crystal  space group  case  method  remark  result
monoclinic Ca$_{2}$(O$_{2}$)F$_{2}$  C2/m  -  r2SCAN meta-GGA  -  elastic stiffness constant C$_{46}$ 4.4 GPa
orthorhombic Cd$_{4}$Te$_{3}$S  Pmm2  -  r2SCAN+rVV10  -  electron effective mass for density of states calculations 0.11 m_0; effective conduction band density of states (300 K) 8.6e+17 per cm³; energy offset of the second conduction band from the first 1.72 eV; hole mass 0.45 m_0; valence band DOS mass 1.4 m_0; 300 K effective density of valence-band states N$_{V}$ 4.1e+19 per cm³
orthorhombic LiPbClF$_{2}$  Cmcm  -  r2SCAN meta-GGA  -  shortest Li–F bond length 1.91 Å; shortest Pb–F bond length 2.47 Å; shortest Li–Cl bond length 3.09 Å
rhombohedral ScNb$_{3}$Fe$_{8}$  R3m  -  r2SCAN meta-GGA  -  orbital-resolved DOS at E$_{F}$ for Sc 3d (eV⁻¹ per Sc atom) 0.32; orbital-resolved DOS at E$_{F}$ for Nb 4d (eV⁻¹ per Nb atom) 1.32; orbital-resolved DOS at E$_{F}$ for Fe 3d (eV⁻¹ per Fe atom) 0.52
monoclinic FeP$_{4}$O$_{12}$  C2/c  -  r2SCAN+U  -  mean Bader effective charge Q$_{B}$ of Fe 2.13 e; mean Bader effective charge Q$_{B}$ of P 3.88 e; mean Bader effective charge Q$_{B}$ of O -1.47 e
rhombohedral HgCdS$_{2}$  R3m  negative charge carriers (e⁻)  HSE06 with spin–orbit coupling  -  highest power factor normalised by the relaxation time at 300 K 1.3 ×10¹⁰ W/(m K² s); highest power factor normalised by the relaxation time at 600 K 3.5 ×10¹⁰ W/(m K² s); highest power factor normalised by the relaxation time at 900 K 6.4 ×10¹⁰ W/(m K² s)
orthorhombic YB$_{3}$O$_{6}$  Ibam  boron-site beryllium, Wyckoff position 4b at (0.5, 0, 0.25)  r2SCAN with HSE06 band edges  further charges may be stable  emission linewidth at 300 K for electron capture by the 0 charge state 0.87 eV
monoclinic MnGaCl$_{5}$  C2/c  -  r2SCAN+U+rVV10  -  enthalpy of formation -1.40 eV atom⁻¹